Sn2SSe3 in P-3m1 by r2SCAN+D3(BJ) → unit cell volume 294.4 Å³, number of atoms in the cell 12, volume per atom 24.54 Å³
CrNi7 in P4/mmm by PET-OMat-S (machine-learned potential) → volume of the unit cell (Z = 1) 86.71 Å³
Li2CoGe in F-43m by r2SCAN → unit cell volume 205.4 Å³, number of formula units Z 4
CaMnNiP2 in I-4m2 by r2SCAN (remark: doubtful: it relaxed to a cell whose proportions differ from the given one's by over 8%) → volume of the conventional unit cell (Z = 2) 153.8 Å³
K2Fe2O5 in C2/m by r2SCAN+U → unit-cell volume (18 atoms) 250.2 Å³, volume per atom 13.90 Å³
Ca2MnSbO6 in P21/m by r2SCAN → volume of the unit cell 234.8 Å³, number of atoms in the cell 20
MgFe6Ge6 in P6/mmm by r2SCAN (remark: doubtful) → unit-cell volume 180.7 Å³, number of formula units Z 1, volume per atom 13.90 Å³
iron diantimonide in I4/mcm by PBEsol → cell volume (12 atoms) 229.6 Å³, volume per atom 19.14 Å³
KHg2PSe4 in I222 by PBEsol → cell volume 431.6 Å³, number of formula units Z 2
NaHF2 in P63/mmc by optB86b-vdW → cell volume V (8 atoms) 112.8 Å³, volume per atom 14.10 Å³
α-AgGaO2 in R-3m by r2SCAN → cell volume V (hexagonal axes) 144.4 Å³, number of atoms in the cell 12
Ga2AlBP4 in Amm2 by MACE-MPA-0 (machine-learned potential) → unit cell volume (Z = 2) 296.1 Å³, volume per atom 18.51 Å³
ScZr4Cu in P4/mmm by PET-MAD-S 1.6 (machine-learned potential) → cell volume (Z = 1) 130.1 Å³
NbRh3Ga2 in P21/m by r2SCAN → unit cell volume (24 atoms) 345.6 Å³
thallium(I) orthovanadate in Imm2 by r2SCAN+rVV10 → unit cell volume (16 atoms) 301.8 Å³, volume per atom 18.86 Å³
La3Pd4Cu4 in Immm by OFR2 → cell volume V 418.1 Å³, number of formula units Z 2